First-principles data

compound, symmetry, case, theory, remark, result
(001) In5Ba2P5 surface, No. 62, "top layer P, then In, from the bulk band edges", r2SCAN+rVV10, -, E_vac − E_VBM 4.62 eV
ZnTe, F-43m, Zr on Zn's site, DD-RSH-CAM, -, "zero-phonon line for hole capture in charge state 0 1.60 eV; lattice reorganization energy λ (h⁺ capture, initial q = 0) 0.17 eV; average vibrational quantum for hole capture by a center of charge 0 21 meV; lower bound on the HR factor for hole capture at charge 0 8.2; classical energy barrier for hole capture by multiphonon emission at charge 0 3.05 eV; luminescence peak if a centre of charge 0 captures a hole radiatively 1.43 eV"
Pd7Fe5, No. 123, -, r2SCAN meta-GGA, -, G 66 GPa; Young's modulus 177 GPa
PtIrTiMg, No. 216, Mössbauer hyperfine parameters of 193Ir, r2SCAN meta-GGA, -, Ir isomer shift δ (vs. Ir metal) 0.96 mm/s; QS(Ir) 0.00 mm/s
NbTiC, No. 166, -, r2SCAN meta-GGA, -, Ti 3d projected DOS at the Fermi level (states/eV per Ti atom) 0.76; Nb 4d projected DOS at the Fermi level (states/eV per Nb atom) 0.65; C 2p projected DOS at the Fermi level (states/eV per C atom) 0.094
PtPdLa4I2, No. 10, -, r2SCAN+rVV10, -, bare intraband plasma frequency ħω_p 2.52 eV; minimum unscreened ħω_p over polarizations 0.90 eV; ħω of the lowest plasmon 9.66 eV; solar absorptance at zero transmittance 56 %; daylight transmission at 10 nm thickness 51 %; spectral width of the indefinite-permittivity range 0.00 eV
Sr3TeO6, No. 148, -, HSE06 hybrid DFT, -, computed band gap 4.58 eV
La6AsTe3S2, C2/m, -, r2SCAN+rVV10, -, elastic constant C46 25.0 GPa
TiGeO4, No. 65, interstitial hydrogen, DD-RSH-CAM, further charges may be stable, (+/0) CTL above the VBM 3.52 eV
C22H12S2, No. 4, +3% shear deformation between [010] and [100], HSE06+D3(BJ), "doubtful: the cells may differ in a second way, such as a distortion that only some of them made, so their differences needn't come from the stated change", computed band gap 1.99 eV
Al5Pd4Rh, No. 123, -, r2SCAN meta-GGA, -, ⟨q_Bader⟩(Rh) -2.17 e; ⟨q_Bader⟩(Pd) -1.80 e; ⟨q_Bader⟩(Al) 1.87 e
AlFeAg2O4, No. 164, -, r2SCAN+U, -, computed minimum direct energy gap 1.72 eV